Computed values

With DFT (r2SCAN), we obtain for substitutional Ga on the Al site complexed with substitutional N on the O site in θ-alumina a metastable charge-state transition level (3+/2+) referenced to the VBM of -0.47 eV.

With DFT (r2SCAN), we obtain for substitutional Si on the Hf site complexed with a native O interstitial in o-hafnium oxide in Pca2₁ (remark: some electrons of Si_Hf–O_i(-4) may be the host's own) a metastable charge-state transition level (3-/4-) referenced to the VBM of 4.40 eV.